First-principles data

Task: estimate the vdW-DF-cx result for tetragonal SnZnS2 in P4mm, no. 99.
Answer: cell volume V 87.25 Å³ and number of formula units Z 1

Q: What does HSE06 give for Sb2GeS in I-42d?
A: The cell volume V is 462.3 Å³ and the number of atoms in the cell is 16.

Q: What does r2SCAN+rVV10 give for rhombohedral LaAgMgSe3 in R3m, no. 160?
A: The cell volume V (hexagonal axes, Z = 3) is 496.8 Å³ and the volume per atom is 27.60 Å³.

Q: What does r2SCAN give for orthorhombic ZnBeS2 in Pca21, no. 29?
A: The cell volume V (Z = 8) is 537.9 Å³.